First-principles data

Mg-Hf-Zn compound Mg2Hf3Zn2 (space group Cmmm) | r2SCAN | distance to the convex hull 104 meV per atom | atomization energy per atom 3.69 eV atom⁻¹ | total DOS at the Fermi energy 0.62 per eV per atom | Sommerfeld parameter γ from the bare DOS at EF 10.22 mJ/(mol K²) | crystallographic density Dx 8.40 g cm⁻³ | ΔEf with SOC -0.053 eV atom⁻¹
Mg-Pd-Au compound Mg2PdAu (space group Fm-3m) | r2SCAN | distance to the convex hull 0.0 meV per atom | atomization energy per atom 3.40 eV atom⁻¹ | total DOS at the Fermi energy 0.30 per eV per atom | Sommerfeld parameter γ from the bare DOS at EF 2.84 mJ/(mol K²) | crystallographic density Dx 8.84 g cm⁻³ | ΔEf with SOC -0.673 eV atom⁻¹
Nb-V-Au-Hg compound Nb2V10Au3Hg (space group Pmmm), double counting: fixed, bands: r2scan, kelvin: 600 | r²SCAN+DMFT at 600 K with a fixed double counting | magnetic-ion share of the DMFT DOS at the gap edge where that share is smaller (0 if gapless or if a wide band sets the gap) 0.00 % | electronic heat capacity coefficient by DMFT 123 mJ/(mol K²)
CaMgSi (calcium magnesium silicide) (space group P4/nmm) | r2SCAN | lowest optical phonon frequency at Γ (imaginary shown as negative) 142.3 cm^-1 | orientation-averaged linear thermal expansion coefficient αL(300 K) 14.61 ppm/K | in-plane (⊥ c) coefficient of linear thermal expansion at 300 K 15.94 ppm/K | c-axis coefficient of thermal expansion (CTE) at 300 K 11.95 ppm/K | Grüneisen constant γ at 300 K 1.401 | molar heat capacity at constant pressure and 300 K 69.99 J/(mol K)
Cr2Ni5Ir2 (space group P-1) | r2SCAN | distance to the convex hull 93 meV per atom | atomization energy per atom 4.96 eV atom⁻¹ | total DOS at the Fermi energy 0.99 per eV per atom | Sommerfeld parameter γ from the bare DOS at EF 20.88 mJ/(mol K²) | crystallographic density Dx 12.14 g cm⁻³ | ΔEf with SOC -0.025 eV atom⁻¹
La-Ti-Pd compound LaTi4Pd2 (space group Cmmm) | a learned potential, harmonic, on a structure that the potential relaxed and DFT didn't | upper edge divided by lower edge of the lowest-frequency gap in the phonon spectrum computed with a machine-learning force field (1 without a gap) 1 | zero-point energy from a machine-learned potential 31.3 meV per atom | vibrational contribution to the entropy at T = 298 K (ML potential) 238.0 J/(mol K)
A-type Eu2O3 (space group P-3m1) | r2SCAN | vibrational entropy S_vib at T = 50 K 12.0 J/(mol K) | vibrational entropy S_vib at T = 100 K 37.0 J/(mol K) | vibrational entropy S_vib at T = 200 K 87.0 J/(mol K) | vibrational entropy S_vib at T = 298 K 126.5 J/(mol K) | vibrational entropy S_vib at T = 600 K 206.5 J/(mol K) | vibrational entropy S_vib at T = 1000 K 268.5 J/(mol K) [measured: Eu2O3 (Ia-3): standard entropy = 146 J/(mol K) (298 K)]
Al6As5N (space group P31m) | r2SCAN | orientation-averaged linear thermal expansion coefficient αL(300 K) 4.312 ppm/K | Grüneisen constant γ at 300 K 0.662 | molar heat capacity at constant pressure and 300 K 253.7 J/(mol K) | entropy at 298.15 K 287.8 J/(mol K)